{"formula": "Au₂TiZrGe₄", "sg": "P4mm", "xc": "r²SCAN", "cell volume [Å³]": 139.4, "number of formula units Z": 1}
{"formula": "Al₂SrGe₂", "sg": "P6₃/mmc", "xc": "r²SCAN", "unit cell volume [Å³]": 231.7, "number of formula units Z": 2}
{"formula": "Sn3Sb4", "sg": "R-3m", "xc": "r²SCAN+rVV10", "unit cell volume (hexagonal axes, 21 atoms) [Å³]": 611.1}
{"formula": "MnVNP", "sg": "Cc", "xc": "LDA", "volume of the unit cell [Å³]": 337.4, "number of atoms in the cell": 32}
{"formula": "LaPSe", "sg": "Pnma", "xc": "PET-OMAD-S (machine-learned potential)", "unit cell volume (Z = 4) [Å³]": 282.7}
{"formula": "Fr2MnI6", "sg": "Fm-3m", "xc": "PBEsol", "unit cell volume (36 atoms) [Å³]": 1447, "volume per atom [Å³]": 40.19}
{"formula": "Co4Al3Ge", "sg": "Im-3m", "xc": "r²SCAN", "unit cell volume (Z = 2) [Å³]": 183.0}
{"formula": "SnMgCu₂S₂Se₂", "sg": "C2", "xc": "PET-OMAD-S (machine-learned potential)", "volume of the unit cell (16 atoms) [Å³]": 349.1}
{"formula": "AlGa₂P₂Sb", "sg": "P3m1", "xc": "PBEsol", "unit cell volume [Å³]": 137.1, "number of atoms in the cell": 6}
{"formula": "TiSn₂HfS₈", "sg": "C2/m", "xc": "optPBE-vdW", "volume of the unit cell (24 atoms) [Å³]": 557.1, "volume per atom [Å³]": 23.21}
{"formula": "Sc₂LuLa₃O₉", "sg": "P3m1", "xc": "SevenNet-0 (machine-learned potential)", "volume of the conventional unit cell (Z = 1) [Å³]": 212.2}
{"formula": "Ca₂BN₂H", "sg": "P4/nmm", "xc": "r²SCAN", "cell volume [Å³]": 157.7, "number of formula units Z": 2, "volume per atom [Å³]": 13.14}
{"formula": "LaB₆", "sg": "Pm3̄m", "xc": "PBEsol", "conventional cell volume [Å³]": 70.54, "number of formula units Z": 1, "volume per atom [Å³]": 10.08}
{"formula": "α-Mo₃Gd₂O₁₂", "xc": "r²SCAN+U+rVV10", "unit cell volume [Å³]": 919.4, "number of atoms in the cell": 68}
{"formula": "beta-cristobalite SiO₂", "sg": "I4̄2d", "xc": "PET-OMAD-S (machine-learned potential)", "volume of the unit cell (12 atoms) [Å³]": 182.9}
{"formula": "Mg2AuAl", "sg": "Fmmm", "xc": "PET-MAD-S 1.6 (machine-learned potential)", "volume of the conventional unit cell [Å³]": 283.4, "number of formula units Z": 4}
{"formula": "InB2N3", "sg": "P3m1", "xc": "rev-vdW-DF2", "unit-cell volume [Å³]": 129.1, "number of atoms in the cell": 12}
{"formula": "hexagonal-diamond Ge", "sg": "P63/mmc", "xc": "PBEsol", "conventional cell volume [Å³]": 91.29, "number of atoms in the cell": 4, "volume per atom [Å³]": 22.82}
{"formula": "YNa₂AsO₄", "sg": "P2/m", "xc": "vdW-DF2", "unit cell volume (Z = 1) [Å³]": 110.5, "volume per atom [Å³]": 13.81}
{"formula": "MnAg₂I₆", "sg": "Fm3̄m", "xc": "r²SCAN", "volume of the unit cell (Z = 4) [Å³]": 1271}
{"formula": "CdZn₃O₄", "sg": "Pm3̄m", "xc": "r²SCAN", "cell volume V [Å³]": 85.64, "number of formula units Z": 1, "volume per atom [Å³]": 10.71}
{"formula": "Ru₆LiP₄", "sg": "P6̄m2", "xc": "SevenNet-0 (machine-learned potential)", "remark": "doubtful: it relaxed to a cell whose proportions differ from the given one's by over 8%", "cell volume V (11 atoms) [Å³]": 153.0}
{"formula": "In₂Sr₄C", "sg": "I4₁/amd", "xc": "MACE-MPA-0 (machine-learned potential)", "volume of the unit cell [Å³]": 891.3, "number of atoms in the cell": 28}
{"formula": "Cu₂BaTe₂", "sg": "Pnma", "xc": "r²SCAN", "conventional cell volume [Å³]": 517.2, "number of formula units Z": 4, "volume per atom [Å³]": 25.86}